Computed values

Calculations on PuSbOSe₂ [P4/nmm] with r2SCAN+rVV10 yield a magnitude of the spin contribution to the plutonium magnetic moment in the presence of SOC of 4.06 Bohr magnetons and a total m_s (with SOC) of 4.62 μB per formula unit.
With DFT-r2SCAN, we obtain for ReN₂ (rhenium dinitride) [Pa3̄] a D_calc of 11.94 g cm⁻³, a ΔE vs. competing phases of 640 meV atom⁻¹ and a cohesive energy E_c of 5.12 eV/atom.
Calculations on the (10-11) surface of Ho2Ni3Ir [R-3m] with RPBE yield a RPBE adsorption energy of CO of -2.46 eV.
Calculations on Rb₂PbCeSe₄ [P2/m] with r2SCAN+rVV10 yield a ΔE_hull of 6 meV atom⁻¹, a cohesive energy E_c of 3.96 eV/atom, a D_calc of 5.36 g cm⁻³ and a SOC-corrected formation energy of -1.443 eV/atom.
With r2SCAN with HSE06 band edges, we obtain for Cl at the O position in cubic tin dioxide [Pa3̄] (growth conditions giving the lowest defect formation energy) (remark: further charges may be stable) a formation energy (charge 0, Fermi level at VBM) of 2.47 eV.
Calculations on Zr4FePt [I422] with DFT-r2SCAN yield a calculated band gap in the presence of spin-orbit coupling of 0.00 eV.
Calculations on LiTa₆O₁₅ [Pmc2₁] with DFT-r2SCAN yield a binding energy per atom relative to free atoms (SOC included) of 7.00 eV/atom.
Calculations on CoIn₂O₄ (cobalt indate) [Fd3̄m] with r2SCAN+U shifted to the HSE06 gap yield a linear absorption coefficient (direct transitions, 589 nm) of 0.00 per μm and a photovoltaic efficiency limit of a 0.5 μm film from direct optical transitions of 1.8 %.
With DFT-r2SCAN, we obtain for a (310)-oriented surface of HfTiN [Cmmm] a vacuum work function of 3.68 eV.
With DFT-r2SCAN, we obtain for Cd₂Sn₂PSb₃ [C2] (+2.4% (001) biaxial strain) an average volume per atom of 33.2 A^3/atom.
With DFT-r2SCAN, we obtain for Ni5ZnAl2 [I4/mmm] an unscreened Drude plasma energy of 4.67 eV, a minimum unscreened plasma energy over polarizations of 3.38 eV, a lowest bulk plasmon energy of 16.49 eV, a negative of the ratio of the real to the imaginary part of the permittivity at 633 nm of 0.31, an opaque-surface solar absorptance α_sol of 38 % and a T_lum (film thickness 10 nm) of 28 %.
With r2SCAN and r2SCAN+rVV10, we obtain for tetragonal CsAuBr₃ perovskite [I4/mmm] a static relative permittivity of 16.7.
Calculations on the rock salt-type CaO(001)/In(101) interface with r2SCAN+rVV10 (remark: this method failed a lab check: a work of adhesion's change between two substrates) yield an interfacial work of separation of 0.64 J m-2, a W_ad (capped at 2γ_metal) of 0.64 J m-2 and a Young's contact angle of 76 °.
With DFT-HSE06, we obtain for MgLuCu₂ [P4/mmm] a ΔH_f of -0.16 eV/atom.
With Boltzmann equation in r2SCAN+rVV10, we obtain for Cs₂AgIn₃Te₆ [C2/c] (temperature: 300) a mean phonon thermal conductivity κ_ph at 300 K calculated using r2SCAN with van der Waals corrections of 0.24 W/m·K, a lattice thermal conductivity along the least conductive direction at 300 K (BTE, r2SCAN) of 0.21 W/m·K, a highest-to-lowest directional ratio of lattice thermal conductivity κ_l at 300 K obtained by solving the BTE with r2SCAN force constants of 1.23, a mean relative phonon linewidth at 300 K (BTE, r2SCAN) of 6.87 % and a ratio of coherence conductivity κ_c to total lattice thermal conductivity κ_L at 300 K (BTE with the r2SCAN functional) of 59.72 %.
With DFT-r2SCAN, we obtain for Co2GeS4 [Fd-3m] (at 300 K) a frequency below which phonons contribute 50% of κ_L in 100 nm grains of 90 cm^-1 and a frequency below which phonons contribute 90% of κ_L in 100 nm grains of 203 cm^-1.
With r2SCAN+U and HSE06, we obtain for NiCoP₄O₁₂ (nickel cobalt cyclotetraphosphate) [C2/c] a high-frequency relative permittivity of 2.69, a lattice contribution to the permittivity ε_latt of 2.94, a n of 1.64, an optical anisotropy Δn of 0.021, a reflectivity below the band gap of 0.059 and an electronic polarizability of 18.2 Å³ per formula unit.
With r2SCAN+U, we obtain for AgCu4(AsO4)3 [C2/c] a Néel transition temperature of 41 K, a MFA critical temperature T_c of 119 K, a Curie-Weiss temperature θ_CW of -110 K, a total magnon bandwidth W_mag of 85 meV, a maximum magnon velocity of 11 km s⁻¹ and a slowest spin-wave velocity v_sw of 3.2 km s⁻¹.
Calculations on a (110)-oriented surface of Mg₂C (dimagnesium carbide) [Fm3̄m] (terminated by a half layer of Mg₂C over Mg₂C) with DFT-r2SCAN yield a surface energy γ of 1.32 J m-2.
With DFT-HSE06, we obtain for InGaB₂N₄ [I4̄2m] (under 1.5 GPa) a calculated direct band gap of 3.334 eV.
With r2SCAN0, we obtain for CaTe₂O₅ [P2₁/c] a lattice parameter a of 9.426 Å, a cell length b of 5.718 Å, a cell parameter along the c axis of 11.021 Å and a β of 114.68 °.
Calculations on Ge3Se2S [Amm2] with DFT-HSE06 yield a mean density of states in a window of roughly ±0.4 eV centred on E_F of 0.057 states/eV per atom.
Calculations on MgHfPtZn [F4̄3m] (under 10 GPa) with PBEsol+SOC yield a lowest optical phonon frequency at Γ (imaginary shown as negative) of 117.0 cm^-1.
With r2SCAN+rVV10, we obtain for C₁₅H₁₃N₃ [P1̄] an avg. Bader vol. (C) of 10.4 Å^3, an avg. Bader vol. (H) of 6.4 Å^3 and an avg. Bader vol. (N) of 14.1 Å^3.